Q: What does r2SCAN shifted to the HSE06 gap + SOC give for Cd2SbAt [I-42d]?
A: The calculated absorption threshold measured from the band-gap energy is 0.20 eV, the direct absorption edge (α = 10 μm⁻¹) is 2.11 eV, the direct optical absorption coefficient α at λ = 589 nm is 9.8 per μm and the maximum theoretical PV efficiency for a 0.5-micrometer-thick absorber (direct absorption only) is 16.7 %.

Q: What does r2SCAN+rVV10 shifted to the HSE06 gap give for C18H32Cl2N2O4 [P-1]?
A: The calculated absorption threshold measured from the band-gap energy is 0.75 eV, the direct absorption edge (α = 10 μm⁻¹) is 3.48 eV, the direct optical absorption coefficient α at λ = 589 nm is 0.00 per μm and the maximum theoretical PV efficiency for a 0.5-micrometer-thick absorber (direct absorption only) is 1.4 %.

Q: What does r2SCAN+rVV10 shifted to the HSE06 gap give for Rb2BiUTe4 [P2/m]?
A: The calculated absorption threshold measured from the band-gap energy is 0.29 eV, the direct absorption edge (α = 10 μm⁻¹) is 1.99 eV, the direct optical absorption coefficient α at λ = 589 nm is 11 per μm and the maximum theoretical PV efficiency for a 0.5-micrometer-thick absorber (direct absorption only) is 25.6 %.

Q: What does r2SCAN+rVV10 shifted to the HSE06 gap give for tetragonal CsAuI3 perovskite [I4/mmm]?
A: The calculated absorption threshold measured from the band-gap energy is 0.03 eV, the direct absorption edge (α = 10 μm⁻¹) is 0.85 eV and the maximum theoretical PV efficiency for a 0.5-micrometer-thick absorber (direct absorption only) is 24.4 %.

Q: What does r2SCAN shifted to the HSE06 gap give for AuScGeS3 [Cmcm]?
A: The calculated absorption threshold measured from the band-gap energy is 0.53 eV, the direct absorption edge (α = 10 μm⁻¹) is 1.98 eV, the direct optical absorption coefficient α at λ = 589 nm is 18 per μm and the maximum theoretical PV efficiency for a 0.5-micrometer-thick absorber (direct absorption only) is 19.5 %.

Task: estimate the r2SCAN+rVV10 shifted to the HSE06 gap result for TlCu2HfBr8 [P-1].
Answer: calculated absorption threshold measured from the band-gap energy 0.08 eV, direct absorption edge (α = 10 μm⁻¹) 1.03 eV, direct optical absorption coefficient α at λ = 589 nm 2.3 per μm and maximum theoretical PV efficiency for a 0.5-micrometer-thick absorber (direct absorption only) 25.3 %

Q: What does r2SCAN+U shifted to the HSE06 gap give for Co3FeO8 [Cc]?
A: The calculated absorption threshold measured from the band-gap energy is 0.01 eV, the direct absorption edge (α = 10 μm⁻¹) is 1.12 eV, the direct optical absorption coefficient α at λ = 589 nm is 27 per μm and the maximum theoretical PV efficiency for a 0.5-micrometer-thick absorber (direct absorption only) is 31.2 %.

Q: What does r2SCAN shifted to the HSE06 gap give for Bi2ZnO6 [P-31m]?
A: The calculated absorption threshold measured from the band-gap energy is 0.02 eV, the direct absorption edge (α = 10 μm⁻¹) is 3.22 eV, the direct optical absorption coefficient α at λ = 589 nm is 6.2 per μm and the maximum theoretical PV efficiency for a 0.5-micrometer-thick absorber (direct absorption only) is 31.8 %.

Q: What does r2SCAN shifted to the HSE06 gap give for Ca3SF3 [R-3]?
A: The calculated absorption threshold measured from the band-gap energy is 0.33 eV, the direct absorption edge (α = 10 μm⁻¹) is 2.21 eV, the direct optical absorption coefficient α at λ = 589 nm is 0.00 per μm and the maximum theoretical PV efficiency for a 0.5-micrometer-thick absorber (direct absorption only) is 15.5 %.

Task: estimate the r2SCAN+rVV10 shifted to the HSE06 gap result for In4(P2S6)3 [P2_1/c].
Answer: calculated absorption threshold measured from the band-gap energy 0.58 eV, direct absorption edge (α = 10 μm⁻¹) 3.49 eV, direct optical absorption coefficient α at λ = 589 nm 0.00 per μm and maximum theoretical PV efficiency for a 0.5-micrometer-thick absorber (direct absorption only) 3.9 %

Q: What does r2SCAN+rVV10 shifted to the HSE06 gap give for ordered SnSe1.5S0.5 [Pm]?
A: The calculated absorption threshold measured from the band-gap energy is 0.57 eV, the direct absorption edge (α = 10 μm⁻¹) is 2.29 eV, the direct optical absorption coefficient α at λ = 589 nm is 4.0 per μm and the maximum theoretical PV efficiency for a 0.5-micrometer-thick absorber (direct absorption only) is 17.0 %.

Task: estimate the r2SCAN+U shifted to the HSE06 gap result for SrNi4O8 [R-3m].
Answer: calculated absorption threshold measured from the band-gap energy 0.37 eV, direct absorption edge (α = 10 μm⁻¹) 2.71 eV, direct optical absorption coefficient α at λ = 589 nm 0.88 per μm and maximum theoretical PV efficiency for a 0.5-micrometer-thick absorber (direct absorption only) 16.1 %

Q: What does r2SCAN+rVV10 shifted to the HSE06 gap give for TaI2Cl2 [Immm]?
A: The calculated absorption threshold measured from the band-gap energy is 0.61 eV, the direct absorption edge (α = 10 μm⁻¹) is 2.99 eV, the direct optical absorption coefficient α at λ = 589 nm is 0.44 per μm and the maximum theoretical PV efficiency for a 0.5-micrometer-thick absorber (direct absorption only) is 12.3 %.

Task: estimate the r2SCAN+rVV10 shifted to the HSE06 gap result for Na3PmAc2Te6 [C2/m] (remark: 4f levels left out).
Answer: calculated absorption threshold measured from the band-gap energy 0.69 eV, direct absorption edge (α = 10 μm⁻¹) 2.86 eV, direct optical absorption coefficient α at λ = 589 nm 0.00 per μm and maximum theoretical PV efficiency for a 0.5-micrometer-thick absorber (direct absorption only) 7.2 %

Task: estimate the r2SCAN+rVV10 shifted to the HSE06 gap result for Bi2AlS4Br [C2/m].
Answer: calculated absorption threshold measured from the band-gap energy 0.23 eV, direct absorption edge (α = 10 μm⁻¹) 3.23 eV, direct optical absorption coefficient α at λ = 589 nm 0.00 per μm and maximum theoretical PV efficiency for a 0.5-micrometer-thick absorber (direct absorption only) 8.1 %

Task: estimate the r2SCAN shifted to the HSE06 gap result for Na2NpN3 [C2/m].
Answer: calculated absorption threshold measured from the band-gap energy 0.10 eV, direct absorption edge (α = 10 μm⁻¹) 2.34 eV, direct optical absorption coefficient α at λ = 589 nm 0.00 per μm and maximum theoretical PV efficiency for a 0.5-micrometer-thick absorber (direct absorption only) 18.3 %

Q: What does r2SCAN shifted to the HSE06 gap give for AgGaO2 (silver gallium oxide) [I-42d]?
A: The calculated absorption threshold measured from the band-gap energy is 0.16 eV, the direct absorption edge (α = 10 μm⁻¹) is 3.82 eV, the direct optical absorption coefficient α at λ = 589 nm is 3.3 per μm and the maximum theoretical PV efficiency for a 0.5-micrometer-thick absorber (direct absorption only) is 23.6 %.

Task: estimate the r2SCAN+rVV10 shifted to the HSE06 gap result for Tl4NpS4 [C2/m].
Answer: calculated absorption threshold measured from the band-gap energy 0.52 eV, direct absorption edge (α = 10 μm⁻¹) 3.09 eV, direct optical absorption coefficient α at λ = 589 nm 0.66 per μm and maximum theoretical PV efficiency for a 0.5-micrometer-thick absorber (direct absorption only) 14.4 %

Task: estimate the r2SCAN+rVV10 shifted to the HSE06 gap result for LaMnInTe3 [Pnma].
Answer: calculated absorption threshold measured from the band-gap energy 0.09 eV, direct absorption edge (α = 10 μm⁻¹) 2.10 eV, direct optical absorption coefficient α at λ = 589 nm 10 per μm and maximum theoretical PV efficiency for a 0.5-micrometer-thick absorber (direct absorption only) 26.5 %

Q: What does r2SCAN shifted to the HSE06 gap give for K2Cu2HfS4 [C2/m]?
A: The calculated absorption threshold measured from the band-gap energy is 0.90 eV, the direct absorption edge (α = 10 μm⁻¹) is 2.83 eV, the direct optical absorption coefficient α at λ = 589 nm is 3.4 per μm and the maximum theoretical PV efficiency for a 0.5-micrometer-thick absorber (direct absorption only) is 16.0 %.

Task: estimate the r2SCAN shifted to the HSE06 gap result for Rb2Zn3GeP4 [C222].
Answer: calculated absorption threshold measured from the band-gap energy 0.75 eV, direct absorption edge (α = 10 μm⁻¹) 2.98 eV, direct optical absorption coefficient α at λ = 589 nm 3.2 per μm and maximum theoretical PV efficiency for a 0.5-micrometer-thick absorber (direct absorption only) 16.2 %

Q: What does r2SCAN+rVV10 shifted to the HSE06 gap give for Cs2AgP [Cmcm]?
A: The calculated absorption threshold measured from the band-gap energy is 0.25 eV, the direct absorption edge (α = 10 μm⁻¹) is 2.33 eV, the direct optical absorption coefficient α at λ = 589 nm is 3.2 per μm and the maximum theoretical PV efficiency for a 0.5-micrometer-thick absorber (direct absorption only) is 24.3 %.

Q: What does r2SCAN+rVV10 shifted to the HSE06 gap give for KCeTe4 [P4/nbm]?
A: The calculated absorption threshold measured from the band-gap energy is 0.84 eV, the direct absorption edge (α = 10 μm⁻¹) is 1.85 eV, the direct optical absorption coefficient α at λ = 589 nm is 1.7 per μm and the maximum theoretical PV efficiency for a 0.5-micrometer-thick absorber (direct absorption only) is 11.3 %.

Q: What does r2SCAN shifted to the HSE06 gap give for RbRuF5 [C2/c]?
A: The calculated absorption threshold measured from the band-gap energy is 0.04 eV, the direct absorption edge (α = 10 μm⁻¹) is 3.45 eV, the direct optical absorption coefficient α at λ = 589 nm is 0.00 per μm and the maximum theoretical PV efficiency for a 0.5-micrometer-thick absorber (direct absorption only) is 6.4 %.